DFT results

At the the study of a defect (r2SCAN, against HSE06's band edges) level, the point defect Au_i in Ga7AlO12 (gallium aluminum oxide) [No. 2] shows a defect formation enthalpy at mid-gap EF under the growth conditions most favourable to the defect of 4.50 eV and an interstitial incorporation energy of gold from its elemental phase, with the Fermi level at the centre of the band gap of 4.50 eV.